Ga4SbAs3 [I-42m] by PET-OMat-S (machine-learned potential) → volume of the conventional unit cell 404.6 Å³, number of formula units Z 2
Cr2SrLi2Se5 [P63/mmc] by DFT-r2SCAN → unit-cell volume (20 atoms) 445.8 Å³
GaZrPd2 [Fm-3m] by HSEsol → volume of the conventional unit cell (Z = 4) 256.5 Å³
SnGe5 [C2/m] by PET-MAD-S 1.6 (machine-learned potential) → volume of the unit cell (24 atoms) 598.6 Å³, volume per atom 24.94 Å³
BaTeSe [Imm2] by DFT-r2SCAN → cell volume V (12 atoms) 432.9 Å³
huntite-type erbium aluminum borate by DFT-PBE → unit cell volume (hexagonal axes) 551.4 Å³, number of atoms in the cell 60
In2Al2PAs3 [P3m1] by GAM → unit cell volume 209.7 Å³, number of atoms in the cell 8
TiCaLi2O4 [I-42m] by MACE-MPA-0 (machine-learned potential) → cell volume V (16 atoms) 187.7 Å³
AuAg3Ca4P4 [Imm2] by DFT-r2SCAN → unit cell volume (Z = 2) 499.7 Å³
CrB4O6N [P63/m] by r²SCAN+U → unit cell volume 208.8 Å³, number of atoms in the cell 24
Mo2Ti2C3 [C2/m] by DFT-HSE06 → volume of the unit cell (14 atoms) 155.3 Å³
IrLa3 [Pnma] by DFT-r2SCAN → volume of the unit cell 503.9 Å³, number of atoms in the cell 16, volume per atom 31.50 Å³
TiCu2AgSe4 [I-42m] by DFT-r2SCAN → cell volume 365.8 Å³, number of formula units Z 2
Ta2BiLaCa4O12 [P21] by DFT-r2SCAN → volume of the conventional unit cell (Z = 2) 543.6 Å³
Au3Cr [Pm-3m] by DFT-HSE06 → conventional cell volume 68.91 Å³, number of atoms in the cell 4, volume per atom 17.23 Å³
YTa7O19 (yttrium heptatantalate) [P-6c2] by DFT-r2SCAN → cell volume V 664.7 Å³, number of atoms in the cell 54